Simulation summary

Q: What does r2SCAN+rVV10 give for Cs2TlBi2 in C2/c?
A: The EFG V_zz (Cs) is 8.68 ×10²¹ V/m², the asymmetry parameter η of the Cs EFG tensor is 0.85, the Cs NQCC (absolute value) is 0.720 MHz, the highest Cs NQR frequency is 0.142 MHz, the EFG V_zz (Tl) is -18.6 ×10²¹ V/m² and the asymmetry parameter η of the Tl EFG tensor is 0.63.

Q: What does r2SCAN meta-GGA give for Sr2Zn3SnGe4 in P-4m2?
A: The PDOS(E_F) of strontium 4d orbitals per eV per atom of Sr is 0.15, the PDOS(E_F) of zinc 3d orbitals per eV per atom of Zn is 0.009, the PDOS(E_F) of tin 5s orbitals per eV per atom of Sn is 0.10, the PDOS(E_F) of tin 5p orbitals per eV per atom of Sn is 0.23, the PDOS(E_F) of germanium 4s orbitals per eV per atom of Ge is 0.045 and the PDOS(E_F) of germanium 4p orbitals per eV per atom of Ge is 0.25.

Q: What does r2SCAN+rVV10 give for Fm-3m Al (111) on C2/c SrGeO3 (10-1) (remark: this method failed a lab check: work of separation)?
A: The W_sep is 0.70 J m-2.

Task: estimate the r2SCAN+U result for NiSeO4 in C2/c.
Answer: magnetic moment per atom 0.0 Bohr magnetons per atom

Task: estimate the PET-MAD-S 1.6 (machine-learned potential) result for MgZnO2 in I41/amd.
Answer: Tr(κ_L)/3 at 300 K 14.16 W/(m K), lattice thermal conductivity κ_⊥ (normal to c) at 300 K 14.55 W/(m K), c-axis κ_lat at 300 K 13.38 W/(m K) and isotopically pure lattice thermal conductivity κ_pure at 300 K, averaged over x, y and z 14.34 W/(m K)

Task: estimate the GGA-PBEsol result for wurtz-stannite Ag2CdSiS4 (biaxially strained by +1.6% in the (010) plane, cell otherwise fixed).
Answer: lowest optical phonon frequency at Γ (imaginary shown as negative) 35.81 cm-1

Q: What does r2SCAN+U give for V2OF4 in C2/c (remark: without LO-TO splitting)?
A: The highest Γ-point phonon frequency is 612 cm-1.

Task: estimate the GGA-PBEsol result for RuGaCl6 in R-3 (-1.5% (0001) biaxial strain).
Answer: magnetic moment per atom 0.1 Bohr magnetons per atom

Q: What does r2SCAN+rVV10 give for Pm-3m YPt3 (110) on Pnma Bi2S3 (100) (remark: this method failed a lab check: work of separation)?
A: The W_sep is 1.84 J m-2.

Q: What does r2SCAN meta-GGA give for Sc2RuAu in Fm-3m?
A: The K_0 is 137 GPa.

Q: What does HSE06 hybrid DFT give for palladium hopping between interstitial positions in β-Si3N4 in P63/m (net charge 0)?
A: The migration barrier along [0 0 1] is 0.24 eV.

Task: estimate the HSE06 hybrid DFT result for AgAuGa2S8 in P-1 (remark: doubtful: it includes the strain energy of another functional's geometry).
Answer: enthalpy of formation -0.1 eV/atom